Computed values

crystal  space group  system  method  result
monoclinic Mn2Al3Si2 (010)  Cm, #8  7.5 Å thick  vdW-DF-cx  density of states N(E) averaged over approximately E_F ± 0.2 eV 0.413 states/eV per atom; spin polarisation near the Fermi level -44.73 %; largest on-site spin moment 2.320 Bohr magnetons
tetragonal LaPdAuGe2 (100)  P4/nmm, #129  8.8 Å thick  N12  density of states N(E) averaged over approximately E_F ± 0.2 eV 0.682 states/eV per atom
monoclinic Zr6MoAg (100)  C2/m, #12  4.7 Å thick  BEEF-vdW  density of states N(E) averaged over approximately E_F ± 0.2 eV 1.208 states/eV per atom
monoclinic Cd4SnSTe2Se2  C2/m, #12  -  DFT (PBEsol)  density of states N(E) averaged over approximately E_F ± 0.2 eV 0.160 states/eV per atom